Crystal & Space group & Theory & Result \\
\hline
Nb2Ru & P-3m1, trigonal & DFT-PBEsol & bulk elastic modulus 236 GPa \\
Li5Cu(PO4)2 & Pm, monoclinic & r²SCAN with spin–orbit coupling & bandgap (r2SCAN, SOC included) 2.44 eV \\